With r²SCAN, we obtain for SnPd2Ti2 in R-3m, no. 166 a distance to the convex hull of 30 meV per atom, a cohesive energy of 4.74 eV per atom, a N(E_F) of 0.47 per eV per atom, an unenhanced Sommerfeld coefficient γ of 5.55 mJ/(mol K²), a mass density of 8.53 g/cm3 and a formation enthalpy with spin-orbit coupling of -0.571 eV per atom. With r²SCAN, we obtain for Ag4OF in P2/m, no. 10 a distance to the convex hull of 61 meV per atom, a cohesive energy of 2.97 eV per atom, a N(E_F) of 0.21 per eV per atom, an unenhanced Sommerfeld coefficient γ of 3.00 mJ/(mol K²) and a mass density of 8.90 g/cm3. With r²SCAN, we obtain for Zn8Ni4Sr in I4/mmm, no. 139 a distance to the convex hull of 39 meV per atom, a cohesive energy of 2.69 eV per atom, a N(E_F) of 0.46 per eV per atom, an unenhanced Sommerfeld coefficient γ of 14.3 mJ/(mol K²) and a mass density of 7.58 g/cm3. Calculations on Ti3Cu2Al4 in C2/m with r²SCAN yield a distance to the convex hull of 48 meV per atom, a cohesive energy of 4.40 eV per atom, a N(E_F) of 0.57 per eV per atom, an unenhanced Sommerfeld coefficient γ of 12.06 mJ/(mol K²) and a mass density of 4.67 g/cm3. With r²SCAN, we obtain for BiGaPd6 in P4/mmm, no. 123 a distance to the convex hull of 7 meV per atom, a cohesive energy of 4.08 eV per atom, a N(E_F) of 0.27 per eV per atom, an unenhanced Sommerfeld coefficient γ of 5.04 mJ/(mol K²), a mass density of 11.97 g/cm3 and a formation enthalpy with spin-orbit coupling of -0.338 eV per atom. With r²SCAN, we obtain for AgPd2Y8 in C2/m, no. 12 a distance to the convex hull of 52 meV per atom, a cohesive energy of 4.36 eV per atom, a N(E_F) of 0.99 per eV per atom, an unenhanced Sommerfeld coefficient γ of 25.7 mJ/(mol K²) and a mass density of 5.70 g/cm3. With r²SCAN, we obtain for BaNi3Al2 in P6/mmm a distance to the convex hull of 217 meV per atom, a cohesive energy of 4.13 eV per atom, a N(E_F) of 0.37 per eV per atom, an unenhanced Sommerfeld coefficient γ of 5.22 mJ/(mol K²) and a mass density of 6.12 g/cm3. Calculations on AgMgCa in Pnma, no. 62 with r²SCAN yield a distance to the convex hull of 0.0 meV per atom, a cohesive energy of 2.49 eV per atom, a N(E_F) of 0.50 per eV per atom, an unenhanced Sommerfeld coefficient γ of 3.51 mJ/(mol K²) and a mass density of 3.84 g/cm3.